First-principles data

| Crystal | Space group | Case | Method | Remark | Result |
|---|---|---|---|---|---|
| luzonite-type In0.25Ga0.75P | - | V_Ga | hybrid DFT (HSE06) | further charges may be stable | charge-state transition level (3+/+) referenced to the VBM 0.28 eV; charge-state transition level (3+/+) under the CBM 1.77 eV; charge-state transition level (+/3−) referenced to the VBM 1.13 eV; charge-state transition level (+/3−) under the CBM 0.92 eV |
| MgAgPt3Si | R3m | - | optB86b-vdW | - | D(E) averaged from about 0.2 eV below to about 0.2 eV above E_F 0.293 states/eV per atom |
| tetragonal SrTe3O8 | P42/m, #84 | - | DFT (r2SCAN) | - | Frohlich constant for electrons 2.36; electron polaron binding energy 141 meV; conduction-band polaron mass 1.1 m₀; Fröhlich coupling constant α for holes 3.21; polaron binding energy E_p (holes) 192 meV |
| Pd5Ga2Ge | Pbam | - | DFT (r2SCAN) | - | maximum ρλ over the transport axes 18.8 ×10⁻¹⁶ Ω m² |